{"formula": "orthorhombic AlGa6As7", "sg": "Imm2", "case": "neutral antisite gallium on the arsenic sublattice (Ga_As) (site 3 of 4), 28-atom cell, μi = μi(pure element)", "xc": "hybrid DFT (HSE06)", "remark": "doubtful: it includes the strain energy of another functional's geometry", "E_f [eV]": 2.6}
{"formula": "monoclinic PtSnS2Te2", "sg": "Pm", "case": "neutral interstitial tellurium (Te_i), 24-atom cell, μi = μi(pure element)", "xc": "rev-vdW-DF2", "remark": "doubtful: it includes the strain energy of another functional's geometry", "E_f [eV]": 2.4}
{"formula": "trigonal AuPd2Te6", "sg": "P-31m", "case": "neutral hydrogen interstitial (H_i), 27-atom cell, μi = μi(pure element)", "xc": "DFT-PBEsol", "E_f [eV]": 0.8}
{"formula": "monoclinic GeSi6C6Sn", "sg": "Cm", "case": "neutral silicon vacancy defect (Vac_Si) (site 2 of 6), 28-atom cell, μi = μi(pure element)", "xc": "PET-MAD-S 1.6 (machine-learned potential)", "E_f [eV]": 1.3}
{"formula": "tetragonal RhSrGe2Si", "sg": "I4mm", "case": "neutral strontium vacancy defect (Vac_Sr), 45-atom cell, μi = μi(pure element)", "xc": "PET-OMAD-S (machine-learned potential)", "E_f [eV]": 3.7}
{"formula": "triclinic In7As6Sb", "sg": "P1", "case": "neutral indium vacancy defect (Vac_In) (site 6 of 7), 28-atom cell, μi = μi(pure element)", "xc": "hybrid DFT (HSE06)", "remark": "doubtful: it includes the strain energy of another functional's geometry", "E_f [eV]": 3.5}
{"formula": "Ta2NbMoCo12", "sg": "C2", "case": "neutral Co vacancy (site 3 of 6), 32-atom cell, from the pure elements", "xc": "DFT (r2SCAN)", "E_f [eV]": 1.9}
{"formula": "rhombohedral V2Ni2SrO8", "sg": "R-3", "case": "neutral nickel vacancy defect (Va_Ni), 52-atom cell, μi = μi(pure element)", "xc": "DFT-PBEsol", "E_f [eV]": 1.8}
{"formula": "rhombohedral In7PAs4Sb2", "sg": "R3m", "case": "neutral indium vacancy defect (Vac_In) (site 1 of 7), 42-atom cell, μi = μi(pure element)", "xc": "DFT-PBEsol", "remark": "doubtful: it relaxed to a cell whose proportions differ from the given one's by over 8%", "E_f [eV]": 3.3}
{"formula": "orthorhombic In3Au3Ba", "sg": "Pmmn", "case": "neutral gold vacancy defect (Vac_Au), lattice site 4e, (x, y, z) = (0.25, 0.03, 0.91), at the Au-rich chemical potential", "xc": "DFT (r2SCAN)", "E_f [eV]": 1.0}
{"formula": "Ca2AgIn5", "sg": "I4/mmm", "case": "neutral H interstitial, 32-atom cell, from the pure elements", "xc": "MS-PBEl", "remark": "doubtful: it includes the strain energy of another functional's geometry", "E_f [eV]": 0.1}
{"formula": "HfZr5N3", "sg": "Cmmm", "case": "neutral Hf vacancy, 36-atom cell, from the pure elements", "xc": "DFT (LDA)", "remark": "doubtful: it includes the strain energy of another functional's geometry", "E_f [eV]": 4.5}
{"formula": "monoclinic Hf3Fe2Si4", "sg": "C2/m", "case": "neutral antisite iron on the silicon sublattice (Fe_Si) (next to 1 Fe and 2 Si), 36-atom cell, μi = μi(pure element)", "xc": "hybrid DFT (HSE06)", "remark": "doubtful: it includes the strain energy of another functional's geometry", "E_f [eV]": -0.7}
{"formula": "Hf2PtSi2", "sg": "P4/mbm", "case": "neutral Pt vacancy, 40-atom cell, from the pure elements", "xc": "r2SCAN+D3(BJ)-ATM", "E_f [eV]": 3.6}
{"formula": "V2LiO4 spinel", "case": "neutral oxygen vacancy defect (Va_O), O-rich conditions", "xc": "DFT (r2SCAN)", "E_f [eV]": 4.8}
{"formula": "monoclinic Mo2TiHfN2", "sg": "Pm", "case": "neutral hafnium vacancy defect (Vac_Hf), 24-atom cell, μi = μi(pure element)", "xc": "r2SCAN+SOC", "remark": "doubtful: it includes the strain energy of another functional's geometry", "E_f [eV]": 2.5}
{"formula": "tetragonal Cu4PdPt4", "sg": "I4/mmm", "case": "neutral copper vacancy defect (Vac_Cu), 27-atom cell, μi = μi(pure element)", "xc": "DFT (r2SCAN)", "E_f [eV]": 1.4}
{"formula": "monoclinic Cu4Mg8Ca", "sg": "C2/m", "case": "neutral copper vacancy defect (Vac_Cu), 26-atom cell, μi = μi(pure element)", "xc": "DFT (r2SCAN)", "E_f [eV]": 1.2}
{"formula": "orthorhombic silicon", "sg": "P222_1", "case": "neutral vacancy (Vac_Si) (site 5 of 7), 72-atom cell, μi = μi(pure element)", "xc": "SevenNet-l3i5 (machine-learned potential)", "E_f [eV]": 2.1}
{"formula": "Mg4CdZn3O8", "sg": "P3m1", "case": "neutral O vacancy (site 2 of 8), 48-atom cell, from the pure elements", "xc": "SevenNet-l3i5 (machine-learned potential)", "E_f [eV]": 5.1}
{"formula": "MgTe", "sg": "F-43m", "case": "neutral Te vacancy, Te-rich", "xc": "r2SCAN+rVV10", "E_f [eV]": 4.0}
{"formula": "Rb2KCoH6", "sg": "Fm-3m", "case": "neutral H vacancy, 40-atom cell, from the pure elements", "xc": "DFT-PBEsol", "E_f [eV]": 1.3}
{"formula": "trigonal Zn3Ni8Zr", "sg": "P3m1", "case": "neutral zinc vacancy defect (Vac_Zn) (next to 12 Ni and 4 Zn), 36-atom cell, μi = μi(pure element)", "xc": "hybrid DFT (HSE06)", "remark": "doubtful: it includes the strain energy of another functional's geometry", "E_f [eV]": 2.1}